DFT results

At the MACE-MPA-0 (machine-learned potential) level, SrEuTi2O6 (space group I-42m) shows a volume of the conventional unit cell of 244.6 Å³ and a number of formula units Z of 2.

At the HSE06 level, rubidium hexafluorobromate(V) (RbBrF6) (space group #166) shows a volume of the conventional unit cell (hexagonal axes, Z = 3) of 416.6 Å³.

At the r²SCAN+U level, CaO6P2Ti (space group #1) shows a volume of the conventional unit cell of 270.0 Å³, a number of formula units Z of 2 and a volume per atom of 13.50 Å³.

According to r²SCAN+rVV10, CrNa2Te4Ti (space group #10) has a volume of the conventional unit cell of 211.1 Å³ and a number of formula units Z of 1.

According to HSE06, Cs2TlF5 (space group P4/mmm) has a volume of the conventional unit cell (Z = 1) of 203.1 Å³ and a volume per atom of 25.39 Å³.

According to SevenNet-0 (machine-learned potential), GaTaO4 (space group P-421m) has a volume of the conventional unit cell (12 atoms) of 134.8 Å³ and a volume per atom of 11.23 Å³.

At the r²SCAN+D3(BJ) level, BaBiCaF (space group #129) shows a volume of the conventional unit cell of 240.1 Å³, a number of formula units Z of 2 and a volume per atom of 30.01 Å³.

At the PET-OMAD-S (machine-learned potential) level, silver(I) iodide (AgI) (space group #221) shows a volume of the conventional unit cell of 52.06 Å³ and a number of atoms in the cell of 2.

According to r²SCAN+rVV10, As3La4 (space group #220) has a volume of the conventional unit cell (Z = 4) of 773.9 Å³ and a volume per atom of 27.64 Å³.

According to r²SCAN+U, GaO6Sc3 (space group #206) has a volume of the conventional unit cell (80 atoms) of 912.8 Å³.

According to r2SCAN, Pb5Se6Sr (space group #12) has a volume of the conventional unit cell (24 atoms) of 715.2 Å³.

According to r²SCAN+rVV10, LiRbSe (space group #129) has a volume of the conventional unit cell (6 atoms) of 155.8 Å³.

According to PET-OMat-S (machine-learned potential), GePb4STe4 (space group #107) has a volume of the conventional unit cell of 670.3 Å³, a number of formula units Z of 2 and a volume per atom of 33.52 Å³.

According to PBEsol, HgK2Te (space group #225) has a volume of the conventional unit cell of 547.0 Å³ and a number of atoms in the cell of 16.

At the HSE06+D3(BJ) level, Br2ClI (space group #12) (remark: doubtful: it relaxed to a cell whose proportions differ from the given one's by over 8%) shows a volume of the conventional unit cell (Z = 4) of 513.8 Å³.

According to r2SCAN, alpha-divanadium carbide has a volume of the conventional unit cell of 129.5 Å³, a number of atoms in the cell of 12 and a volume per atom of 10.79 Å³.

According to r2SCAN, MgAl3As3Te (space group Pmn21) has a volume of the conventional unit cell of 406.1 Å³ and a number of atoms in the cell of 16.

At the r²SCAN+rVV10 level, TeCl4 (space group I41/amd) shows a volume of the conventional unit cell of 488.2 Å³, a number of formula units Z of 4 and a volume per atom of 24.41 Å³.

According to SevenNet-0 (machine-learned potential), B2 MnPd (space group #221) has a volume of the conventional unit cell (2 atoms) of 30.60 Å³.

At the r²SCAN+rVV10 level, Cs3Nb9Sb7 (space group #38) shows a volume of the conventional unit cell of 1040 Å³ and a number of formula units Z of 2.

According to r²SCAN+D3(BJ), AlCl6Y (space group #5) has a volume of the conventional unit cell of 412.5 Å³ and a number of formula units Z of 2.

According to PBEsol, SrMoS4 (space group I41/a) has a volume of the conventional unit cell (24 atoms) of 602.7 Å³ and a volume per atom of 25.11 Å³.

According to r2SCAN, Au3In3Ni4 (space group #10) has a volume of the conventional unit cell (Z = 1) of 166.4 Å³.

According to MACE-MPA-0+D3(BJ) (machine-learned potential), BeCd2HgS4 (space group #25) has a volume of the conventional unit cell (8 atoms) of 175.3 Å³ and a volume per atom of 21.91 Å³.